First-principles data

| Formula | Space group | Method | Undoped Seebeck coefficient with scattering by density of states (600 K) [μV/K] | Undoped Seebeck coefficient with scattering by density of states (900 K) [μV/K] |
|---|---|---|---|---|
| Sn₂Hg₃Ag₄Se₉ | P1 | HSE06+SOC | -798 | -525 |